First-principles data

With r2SCAN+rVV10, we obtain for triclinic C₁₄H₃₂I₄P₂Se₂ (space group P1̄) a 5p-projected electron count per I site in the occupied bands of 5.2 and a centre of gravity of the occupied I 5p states with respect to the top of the valence band of -1.56 eV.
Calculations on rhombohedral La₃NiRh₆Pt₂ (space group R3̄m) with r2SCAN yield a 5d-projected electron count per La site in the occupied bands of 2.2, a centre of gravity of the occupied La 5d states with respect to the Fermi energy of -2.58 eV, a 4f-projected electron count per La site in the occupied bands of 0.2, a centre of gravity of the occupied La 4f states with respect to the Fermi energy of -1.75 eV, a 3d-projected electron count per Ni site in the occupied bands of 8.8 and a centre of gravity of the occupied Ni 3d states with respect to the Fermi energy of -1.50 eV.